{"compound": "Pb₂STe", "space_group": "P4/mmm", "method": "DFT-LDA", "volume of the unit cell [Å³]": 113.9, "number of formula units Z": 1, "volume per atom [Å³]": 28.48}
{"compound": "Cu₂FrRbTe₂", "space_group": "C2/m", "method": "HSEsol", "cell volume V (12 atoms) [Å³]": 382.5, "volume per atom [Å³]": 31.87}
{"compound": "CsRbMnI6", "space_group": "F-43m", "method": "HSE", "conventional cell volume [Å³]": 1527, "number of formula units Z": 4, "volume per atom [Å³]": 42.42}
{"compound": "Sc2GaAl3", "space_group": "R-3m", "method": "r2SCAN+SOC", "unit cell volume (hexagonal axes, 18 atoms) [Å³]": 318.5}
{"compound": "ZnAl2SiO6", "space_group": "I4/m", "method": "DFT-LDA", "unit cell volume [Å³]": 194.6, "number of atoms in the cell": 20, "volume per atom [Å³]": 9.732}
{"compound": "O₉Sm₄Sr₃", "space_group": "C2/m", "method": "r²SCAN", "volume of the conventional unit cell [Å³]": 552.3, "number of formula units Z": 2}
{"compound": "C15 Co₂Nb", "method": "r2SCAN+rVV10", "unit cell volume (24 atoms) [Å³]": 308.6}
{"compound": "KN₆Rb", "space_group": "I422", "method": "HSE", "unit-cell volume [Å³]": 291.7, "number of formula units Z": 2, "volume per atom [Å³]": 18.23}
{"compound": "GdInO2", "space_group": "P4/nmm", "method": "r²SCAN", "unit cell volume (8 atoms) [Å³]": 139.9}
{"compound": "GeMnTe₄", "space_group": "C2/m", "method": "rVV10", "conventional cell volume [Å³]": 332.5, "number of atoms in the cell": 12, "volume per atom [Å³]": 27.71}
{"compound": "CaO₂Ru₂S₄", "space_group": "C2", "method": "GGA-PBEsol", "unit cell volume [Å³]": 291.8, "number of atoms in the cell": 18}
{"compound": "NiPdPtSi₃", "space_group": "R3m", "method": "GGA-PBEsol", "volume of the unit cell (hexagonal axes, Z = 3) [Å³]": 263.0}
{"compound": "InCl", "space_group": "Ibam", "method": "r2SCAN+rVV10", "conventional cell volume [Å³]": 448.0, "number of atoms in the cell": 16}
{"compound": "Cu₂S", "space_group": "Pn-3m", "method": "PET-OMAD-S (machine-learned potential)", "unit-cell volume (6 atoms) [Å³]": 115.7, "volume per atom [Å³]": 19.28}
{"compound": "Ge₄HfSi₄Ti₂Zr", "space_group": "C2", "method": "GGA-PBE", "volume of the conventional unit cell [Å³]": 390.7, "number of formula units Z": 2}
{"compound": "Ag₂CuFe", "space_group": "P4/mmm", "method": "GGA-PBEsol", "volume of the unit cell (Z = 1) [Å³]": 56.54}
{"compound": "GeSiTi₂", "space_group": "C2/m", "method": "optB88-vdW", "conventional cell volume [Å³]": 125.4, "number of formula units Z": 2}
{"compound": "V₂W₃", "space_group": "C2/m", "method": "PET-MAD-S 1.6 (machine-learned potential)", "volume of the conventional unit cell (Z = 2) [Å³]": 150.5}
{"compound": "MoNbS₆W", "space_group": "Cm", "method": "GFN1-xTB (tight binding)", "volume of the conventional unit cell [Å³]": 301.0, "number of atoms in the cell": 18}
{"compound": "Pb4SSe3", "space_group": "Pmm2", "method": "rev-vdW-DF2", "conventional cell volume (8 atoms) [Å³]": 224.9}
{"compound": "CaO₃Sn", "space_group": "R3m", "method": "rigid-ion Morse (force field)", "unit cell volume (hexagonal axes, Z = 3) [Å³]": 194.5, "volume per atom [Å³]": 12.96}
{"compound": "Li₂Y", "space_group": "Fd-3m", "method": "GGA-PBEsol", "unit cell volume (24 atoms) [Å³]": 554.3}
{"compound": "CoInTaTi", "space_group": "P4mm", "method": "DFT-LDA", "remark": "doubtful", "unit cell volume [Å³]": 61.43, "number of formula units Z": 1, "volume per atom [Å³]": 15.36}
{"compound": "ordered Sr₀.₅Ca₀.₅TiF₅", "space_group": "C2", "method": "SevenNet-0+D3(BJ) (machine-learned potential)", "cell volume [Å³]": 442.4, "number of atoms in the cell": 28, "volume per atom [Å³]": 15.80}
{"compound": "Hg₂SeTe", "space_group": "R3m", "method": "GGA-PBE", "remark": "doubtful", "conventional cell volume (hexagonal axes) [Å³]": 406.0, "number of formula units Z": 3}
{"compound": "PdPt₂Rh₄", "space_group": "R-3m", "method": "r²SCAN", "cell volume (hexagonal axes) [Å³]": 301.6, "number of atoms in the cell": 21}
{"compound": "Ru4Al3Ge", "space_group": "P4/mmm", "method": "GGA-PBEsol", "unit cell volume [Å³]": 105.8, "number of atoms in the cell": 8}
{"compound": "MgGeO3", "space_group": "C2/m", "method": "MACE-MPA-0 (machine-learned potential)", "unit cell volume (20 atoms) [Å³]": 220.9}
{"compound": "Sn2CdZnO4", "space_group": "P4/mmm", "method": "DFT-LDA", "unit-cell volume [Å³]": 107.4, "number of atoms in the cell": 8, "volume per atom [Å³]": 13.43}
{"compound": "Cs₂P₂Se₆Sn", "space_group": "P2₁/c", "method": "SCAN", "volume of the conventional unit cell (44 atoms) [Å³]": 1500}
{"compound": "AlIr₂Mo", "space_group": "P4/mmm", "method": "GGA-PBEsol", "unit cell volume [Å³]": 55.83, "number of formula units Z": 1}
{"compound": "Bi10Te3", "space_group": "R-3m", "method": "r2SCAN+rVV10", "volume of the conventional unit cell (hexagonal axes) [Å³]": 1377, "number of atoms in the cell": 39}